First-principles data

According to r2SCAN meta-GGA, InHgLiF₆ [P4₂nm, no. 102] has a size of the In NMR quadrupolar coupling CQ of 89.1 MHz and a highest nuclear quadrupole resonance frequency of indium of 14.5 MHz.